{"formula": "strontium niobium oxide (Sr6NbO8)", "sg": "Fm-3m, No. 225", "xc": "DFT-r2SCAN", "net magnetic moment per formula unit [μB]": 0.00}
{"formula": "lanthanum osmium boride (LaOs2B2)", "sg": "Fddd, No. 70", "xc": "DFT-PBEsol", "magnetic moment [μB per formula unit]": 0.00}
{"formula": "zinc-blende SrO", "sg": "F-43m", "xc": "r2SCAN+rVV10", "net moment [μB per formula unit]": 0.00}
{"formula": "magnesium cadmium tantalum oxide (Mg2Cd2Ta2O9)", "sg": "P-3c1, No. 165", "xc": "DFT-r2SCAN", "total magnetic moment [μB per formula unit]": 0.00}
{"formula": "intermetallic TiNbMoMn", "sg": "F-43m, No. 216", "xc": "DFT-r2SCAN", "magnetic moment [μB per formula unit]": 0.00}
{"formula": "intermetallic YbMn2Ga2", "sg": "I4/mmm, No. 139", "xc": "PBEsol+SOC", "remark": "not the ground state; 4f moments left out", "total magnetic moment per formula unit [μB]": 4.92}
{"formula": "NaCo4Si2", "sg": "P4/nmm", "xc": "DFT-r2SCAN", "remark": "the magnetic order is undecided", "magnetic moment per formula unit [μB]": 0.00}
{"formula": "gadolinium vanadium boride (Gd2VB2)", "sg": "Pnma, No. 62", "xc": "PBE+U", "remark": "another spin order may be lower", "magnetic moment per formula unit [μB]": 13.45}
{"formula": "TlCrF6", "sg": "R-3", "xc": "r2SCAN+rVV10", "remark": "another spin order may be lower", "net moment [μB per formula unit]": 3.00}
{"formula": "GdHO", "sg": "Pnma", "xc": "DFT-r2SCAN", "magnetic moment [μB/formula unit]": 0.00}
{"formula": "intermetallic Na2Ag4In3", "sg": "P-3m1, No. 164", "xc": "DFT-r2SCAN", "total magnetic moment [μB per formula unit]": 0.00}
{"formula": "Fe2NiGa", "sg": "I4/mmm", "xc": "DFT (LDA)", "magnetic moment [μB/formula unit]": 4.52}